r²SCAN gives BeTe (110) contacted by ZrGe₂ an interface energy of 0.51 J/m². r²SCAN predicts that 6H-SiC (0001) contacted by NiZn has an interface energy of 1.37 J/m². r²SCAN predicts that Si (111) contacted by WSi₂, with interfacial Pd has an interface energy of 1.38 J/m². r²SCAN predicts that ZrB12 on SiGe(001) has an interface energy of 1.31 J/m². r²SCAN gives InGaP₂ (110) contacted by NiSi₂ an interface energy of 0.83 J/m². r²SCAN gives ZrSi2 on Si(001), with segregated Sb an interface energy of 1.02 J/m². r²SCAN predicts that 3C-SiC (110) contacted by PdSn₄ has an interface energy of 1.84 J/m². r²SCAN gives ZnSe (110) contacted by Al an interface energy of 0.36 J/m². r²SCAN predicts that CdTe (110) contacted by CrB has an interface energy of 2.96 J/m². r²SCAN gives Ni3Si on Si(110), with segregated Er an interface energy of 0.13 J/m². r²SCAN predicts that GaN (101̄0) contacted by YRh₂ has an interface energy of 0.90 J/m². r²SCAN gives GaP (110) contacted by RhSi an interface energy of 1.16 J/m². r²SCAN predicts that Sc5Si3 on Si(001), with segregated La has an interface energy of 0.62 J/m². r²SCAN predicts that Si (110) contacted by ZrGe₂ has an interface energy of 0.657 J/m². r²SCAN predicts that c-BN (110) contacted by RhGa has an interface energy of 3.85 J/m². r²SCAN predicts that ZrGe2 on 6H-SiC(000-1) has an interface energy of 1.53 J/m². r²SCAN gives 4H-SiC (0001) contacted by IrO₂ an interface energy of -3.34 J/m². r²SCAN predicts that ErZn12 on AlGaN2(10-10) has an interface energy of 1.19 J/m². r²SCAN gives AlSb (001) contacted by RuB₂ an interface energy of 1.13 J/m². r²SCAN gives InAs (100) contacted by Ta an interface energy of -0.213 J/m². r²SCAN gives Si (111) contacted by MgAg an interface energy of 0.66 J/m². r²SCAN predicts that Si (111) contacted by HfSi₂, with interfacial Al has an interface energy of 1.19 J/m². r²SCAN predicts that Si (111) contacted by Lu₃Si₅, with interfacial Sb has an interface energy of 0.50 J/m². r²SCAN predicts that 6H-SiC (0001̄) contacted by ScRu has an interface energy of 1.00 J/m².